{"compound": "niobium iron antimonide half-Heusler", "method": "vdW-DF3-opt2", "magnetic moment [μB per formula unit]": 0.00}
{"compound": "F13H4Mo2N", "space_group": "P1, no. 1", "method": "r2SCAN+rVV10", "total spin moment [μB/formula unit]": 0.00}
{"compound": "Po2Th", "space_group": "Pnma, no. 62", "method": "DFT-r2SCAN", "total magnetic moment per formula unit [μB]": 0.00}
{"compound": "FeO6Pb2Ta", "space_group": "Fm-3m, no. 225", "method": "DFT-PBEsol", "remark": "another spin order may be lower", "magnetic moment [μB/formula unit]": 4.95}